wurtz-kesterite ZnAg2SiS4 | r2SCAN | average phonon frequency of the Ag atoms: 69 cm-1 | average phonon frequency of the Zn atoms: 141 cm-1 | average phonon frequency of the Si atoms: 383 cm-1 | average phonon frequency of the S atoms: 266 cm-1
Rh3RuTi4 (space group P4/mmm), neutral vacancy on the Ru sublattice, Ru-rich | r2SCAN | formation energy before relaxation: 2.34 eV | net magnetic moment change Δμ: 0.0 μ_B